Computed values

r²SCAN gives Zr2Be3Si [Fmmm, orthorhombic] a net magnetisation per formula unit of 0.00 Bohr magnetons. r2SCAN+rVV10 predicts that AgPbBiO2Te [P4/nmm] has a net magnetisation per formula unit of 0.00 Bohr magnetons. r2SCAN+rVV10 gives SrSnN2 [R-3m, rhombohedral] a net magnetisation per formula unit of 0.00 Bohr magnetons. r2SCAN+rVV10 predicts that NaRh2GaP [I4mm, tetragonal] has a net magnetisation per formula unit of 0.00 Bohr magnetons. r2SCAN+U+rVV10 predicts that Ba8CaCdSc2Ru2Mo2O24 [Pmm2] has a net magnetisation per formula unit of 0.00 Bohr magnetons. r²SCAN gives LiSrScF6 [P321, trigonal] a net magnetisation per formula unit of 0.00 Bohr magnetons. r²SCAN gives LuRh4B4 [P42/nmc, tetragonal] a net magnetisation per formula unit of 0.00 Bohr magnetons. r2SCAN+U predicts that Mn2InSbO6 [P1] has a net magnetisation per formula unit of 0.00 Bohr magnetons. r²SCAN gives Pa8TiS17 [C2/m, monoclinic] a net magnetisation per formula unit of 10.00 Bohr magnetons. r²SCAN predicts that Ru3IrTe6Se2 [R-3, rhombohedral] has a net magnetisation per formula unit of 0.00 Bohr magnetons. r2SCAN+U predicts that Ca2TaVO6 [P21/m] has a net magnetisation per formula unit of 0.00 Bohr magnetons. r²SCAN predicts that Ba2PCl [R-3m, rhombohedral] has a net magnetisation per formula unit of 0.00 Bohr magnetons. r²SCAN predicts that Lu2Fe3CoSi4 [P4/nmm, tetragonal] has a net magnetisation per formula unit of 7.29 Bohr magnetons. r²SCAN predicts that TiB2O5 [P21/c, monoclinic] has a net magnetisation per formula unit of 0.00 Bohr magnetons. r²SCAN gives Mn2Hg2S3Te [Pmmm, orthorhombic] (remark: not the ground state) a net magnetisation per formula unit of 9.87 Bohr magnetons. PBEsol+SOC predicts that LiPrS2 [R-3m] (remark: other calculations of this phase find no net moment) has a net magnetisation per formula unit of 1.95 Bohr magnetons. OFR2 predicts that Hf2Mn3Fe [R-3m, rhombohedral] (remark: other calculations of this phase find no net moment) has a net magnetisation per formula unit of 3.62 Bohr magnetons. r²SCAN predicts that Hg2Tl [P6222] has a net magnetisation per formula unit of 0.00 Bohr magnetons. SCAN predicts that Sc5Pb3 [P63/mcm] has a net magnetisation per formula unit of 0.00 Bohr magnetons. vdW-DF-cx predicts that GdRh2Si2 [I4/mmm, tetragonal] (remark: in its own antiferromagnetic order) has a net magnetisation per formula unit of 0.00 Bohr magnetons. r2SCAN+rVV10 predicts that NdPtAsO [P4/nmm] (remark: 4f moments left out) has a net magnetisation per formula unit of 0.00 Bohr magnetons. PBEsol predicts that Ca2CoWO6 [Fm-3m, cubic] (remark: doubtful: the cell isn't fully relaxed; another spin order may be lower) has a net magnetisation per formula unit of 1.00 Bohr magnetons. r²SCAN predicts that Ce3Am2O10 [C2/m, monoclinic] has a net magnetisation per formula unit of 0.00 Bohr magnetons. r2SCAN+D4 gives C2H2N3Cl [Cmc21, orthorhombic] a net magnetisation per formula unit of 0.00 Bohr magnetons. r²SCAN gives YZr5N6 [C2/m, monoclinic] a net magnetisation per formula unit of 0.00 Bohr magnetons. r²SCAN predicts that Ca2Ru2Al [Immm, orthorhombic] has a net magnetisation per formula unit of 0.00 Bohr magnetons. PBE gives RuPdGe [P4/nmm, tetragonal] (remark: another spin order may be lower) a net magnetisation per formula unit of 0.52 Bohr magnetons. HSE06 gives cubic perovskite potassium manganese fluoride a net magnetisation per formula unit of 0.00 Bohr magnetons. r²SCAN gives Mn3N [P6322, hexagonal] (remark: not the ground state) a net magnetisation per formula unit of 9.20 Bohr magnetons. revTPSS predicts that Magnéli phase V5O9 has a net magnetisation per formula unit of 7.0 Bohr magnetons. r2SCAN+rVV10 gives Cs3Ag3Sb2 [R-3m, rhombohedral] a net magnetisation per formula unit of 0.00 Bohr magnetons. r²SCAN predicts that Tm3Ru2 [I4/mmm, tetragonal] (remark: 4f moments left out) has a net magnetisation per formula unit of 0.00 Bohr magnetons.